First-principles data

Crystal, Symmetry, Functional, Result
ZnIn2Se4, P63mc, HSE06+D3, unit cell volume (14 atoms) 354.5 Å³
Rb2SnI6, Fm-3m, SevenNet-l3i5 (machine-learned potential), unit cell volume 1679 Å³; number of atoms in the cell 36
C40 VGe2, P6422, GGA-PBEsol, unit cell volume (Z = 3) 128.0 Å³; volume per atom 14.22 Å³
tetragonal PbSrTa₂O₆, No. 123, GGA-PBEsol, unit cell volume (10 atoms) 130.8 Å³
Nb3Cl7, Cmce, r2SCAN+rVV10, unit cell volume 1822 Å³; number of formula units Z 8; volume per atom 22.78 Å³
monoclinic VFeP₂S₆, No. 5, rVV10, unit cell volume (Z = 2) 389.8 Å³
monoclinic HgTl₂PbCl₄, No. 12, HSE, unit cell volume 533.2 Å³; number of formula units Z 2; volume per atom 33.33 Å³
tetragonal NaLiZnSnS₄, No. 82, r2SCAN+rVV10, unit cell volume 363.0 Å³; number of formula units Z 2
orthorhombic IrGe, No. 62, PET-MAD-S 1.6 (machine-learned potential), unit cell volume (Z = 4) 125.7 Å³; volume per atom 15.71 Å³
tetragonal Fe₄NiPd₃, No. 139, r²SCAN, unit cell volume 210.1 Å³; number of atoms in the cell 16
RhAsSe, P21, r2SCAN+rVV10, unit cell volume (24 atoms) 421.4 Å³
tetragonal lead zirconate titanate 50/50, No. 87, GGA-PBEsol, unit cell volume (20 atoms) 259.0 Å³
SbAs3S4Te2, Cm, PET-MAD-S 1.6 (machine-learned potential), unit cell volume 635.7 Å³; number of atoms in the cell 20
triclinic Na₂CeCuF₈, No. 2, r²SCAN, unit cell volume (Z = 1) 160.6 Å³; volume per atom 13.38 Å³
orthorhombic AuCuGaAl, No. 67, r²SCAN, unit cell volume (Z = 4) 253.1 Å³
trigonal WNbSeTe₃, No. 156, r2SCAN+rVV10, unit cell volume 302.0 Å³; number of formula units Z 2; volume per atom 25.17 Å³